According to r²SCAN+rVV10, NbIrS₄ [Pmn2₁] has an out-of-plane distance between a layer's outermost nuclei of 3.30 angstrom, a layer strain upon isolation from the bulk of 0.0 %, a bulk layer spacing d of 5.90 angstrom and a distance of closest approach between atoms of different layers of 3.48 angstrom.